First-principles data

We ran HSE06 without dispersion (on r2SCAN+rVV10's structures) on InSiTe$_{3}$ (P$\bar{3}$1m) (scheme: MBD-FI, parts: layers) and found that its exfoliation energy in HSE06 without a dispersion term is 0.1 meV/Å².